First-principles data

Formula & Symmetry & Functional & Specific heat c$_v$ at 298 K [J g⁻¹ K⁻¹] \\
\hline
Mo$_2$CaO$_4$ & Pmmn & r²SCAN+U & 0.462 \\
MnPO$_4$ (manganese(III) orthophosphate) & C2/c & r²SCAN+U & 0.642 \\
scheelite-type CrErO$_4$ & - & r²SCAN+U & 0.392 \\
YO(OH) (yttrium oxide hydroxide) & P2$_1$/m & r²SCAN & 0.578 \\
tsumgallite (gallium oxide hydroxide) & - & r²SCAN & 0.572 \\
TaBa$_2$Li$_3$N$_4$ & C2/c & r²SCAN & 0.371 \\
HfCa$_6$S$_8$ & Fm$\bar{3}$m & r²SCAN & 0.508 \\
InZr$_2$P$_3$O$_{12}$ & R$\bar{3}$c & r²SCAN & 0.519 \\
Ba2TiSe4 & P21/m & r²SCAN+rVV10 & 0.260 \\
Rb2HfBrCl5 & I4mm & r²SCAN+rVV10 & 0.353 \\
FeAs$_4$F$_{18}$ & P2$_1$/c & r²SCAN+U+rVV10 & 0.649 \\
ZnBr$_2$ (zinc(II) bromide) & I4$_1$/acd & r²SCAN+rVV10 & 0.319 \\